Calculated properties

1. HgCd2Te2S [Cmc2_1, #36]: r2SCAN+rVV10 unit cell volume 749.5 Å³, number of formula units Z 4, volume per atom 31.23 Å³
2. AlGa3Sb2As2 [Amm2, #38]: DFT-HSE06 (remark: doubtful: two programs disagree under PBEsol) cell volume V 436.6 Å³, number of formula units Z 2